First-principles data

YB<sub>2</sub>C (space group Pbam) by r²SCAN → volume of the unit cell (16 atoms) 172.1 Å³, volume per atom 10.76 Å³
AgAlS<sub>2</sub>O<sub>8</sub> (space group C2/m) by GGA-PBEsol → volume of the unit cell 299.1 Å³, number of formula units Z 2
In2VO4(PO4) (space group Amm2) by r²SCAN → volume of the unit cell (24 atoms) 307.9 Å³, volume per atom 12.83 Å³
BiWSe3 (space group P21) by GGA-PBE → volume of the unit cell 557.8 Å³, number of atoms in the cell 20